Calculated properties

| formula | space group | functional | nearest neighbours (Ca–Au) [Å] | nearest neighbours (Ca–Sb) [Å] |
|---|---|---|---|---|
| orthorhombic Ca6Au5Sb | Immm, no. 71 | DFT-r2SCAN | 3.06 | 3.18 |